{"compound": "monoclinic ordered CoTe₀.₅Se₁.₅", "space_group": "C2/m, monoclinic", "method": "r2SCAN+rVV10", "exfoliation energy [meV/Å²]": 33.8, "exfoliation energy [meV/atom]": 121, "exfoliation energy without relaxing the layer [meV/Å²]": 46.6, "layer states at Fermi level [per eV per atom]": 0.49, "layer work function [eV]": 5.38}
{"compound": "CaNiRh2B", "space_group": "P4/mmm", "method": "r2SCAN+SOC", "spin magnetisation [T]": 0.12}
{"compound": "Ta2NiIrPt2Zn2", "space_group": "C222", "system": "+1.6% biaxial strain in the (001) plane, other dimensions held", "method": "r2SCAN", "lowest optical phonon at the zone centre (negative if imaginary) [cm⁻¹]": 63.15}
{"compound": "tetragonal lithium zinc orthophosphate", "space_group": "I4̄, tetragonal", "system": "uniaxial strain ∥ [100]: +0.5%", "method": "DD-r2SCANH", "calculated band gap [eV]": 8.67}
{"compound": "rhombohedral Ac6 O12 Os1", "space_group": "R3̄, rhombohedral", "method": "r2SCAN", "formation energy [eV per atom]": -3.13}
{"compound": "tetragonal O2 S1 Sr1 Zr1", "space_group": "P4mm, tetragonal", "method": "PBEsol", "remark": "without LO-TO splitting", "highest zone-center phonon [cm⁻¹]": 502}
{"compound": "monoclinic B1 Bi1 Co2 O10 P2", "space_group": "P2₁/m, monoclinic", "method": "r2SCAN+U", "field gradient Vzz (Bi) [×10²¹ V/m²]": -64.7, "field gradient's asymmetry (Bi)": 0.36, "quadrupole coupling size (Bi) [MHz]": 661, "highest NQR line (Bi) [MHz]": 109, "field gradient Vzz (Co) [×10²¹ V/m²]": -7.96, "field gradient's asymmetry (Co)": 0.91}
{"compound": "monoclinic ordered Zr₀.₅Ti₀.₅S₃", "space_group": "Pm, monoclinic", "method": "r2SCAN+rVV10 shifted to the HSE06 gap", "refractive index at 589 nm (perpendicular to the ab plane)": 3.04, "refractive index at 589 nm (along a)": 3.27, "refractive index at 589 nm (along b)": 3.85}
{"compound": "tetragonal Ag1 C1 Hf2 Ti1", "space_group": "P4/mmm, tetragonal", "method": "r2SCAN", "interband ε2 (0.5 eV)": 7.9, "interband ε2 (0.75 eV)": 13, "interband ε2 (1 eV)": 20, "interband ε2 (1.25 eV)": 20, "interband ε2 (1.5 eV)": 19, "interband ε2 (2 eV)": 17}
{"compound": "CaCoS2O8", "space_group": "C2/m", "system": "-1% uniaxial strain along [100]", "method": "HSE06", "longest distance from O to its first shell of neighbours [Å]": 1.480, "mean transverse strain [%]": 0.181}
{"compound": "hexagonal Ba1 Sb1", "space_group": "P6̄m2, hexagonal", "method": "r2SCAN", "lowest optical phonon at the zone centre (negative if imaginary) [cm⁻¹]": 79.44}
{"compound": "orthorhombic Cd1 F1 Na2 O4 P1", "space_group": "Pnma, orthorhombic", "method": "r2SCAN", "electrons per atom (filled shells, F 2p)": 5.8, "band centre from the valence band top (filled shells, F 2p) [eV]": -2.51}